formula; space group; method; remark; result
KBa2Br5; Immm; r2SCAN+rVV10; -; unit-cell volume (Z = 2) 612.5 Å³
WMoAs2Br2; P3m1; SevenNet-0+D3(BJ) (machine-learned potential); doubtful: it relaxed to a cell whose proportions differ from the given one's by over 8%; unit-cell volume (6 atoms) 124.9 Å³
Sc2InN3; I4/mmm; GGA-PBEsol; -; "unit-cell volume 139.6 Å³; number of formula units Z 2; volume per atom 11.63 Å³"
CaMo2O4; I41/amd; SOGGA11; -; "unit-cell volume 326.0 Å³; number of atoms in the cell 28; volume per atom 11.64 Å³"
Pb7Mn2Si6O21; R3c; r2SCAN meta-GGA; -; "unit-cell volume (hexagonal axes) 3123 Å³; number of formula units Z 6"
Ag7Bi8As9; Pm; r2SCAN+rVV10; -; unit-cell volume (48 atoms) 1169 Å³
SrScGa; P4/nmm; GGA-PBEsol; -; unit-cell volume (Z = 2) 166.0 Å³
Th2Rh2Pb; C2/c; r2SCAN meta-GGA; -; "unit-cell volume (Z = 4) 468.2 Å³; volume per atom 23.41 Å³"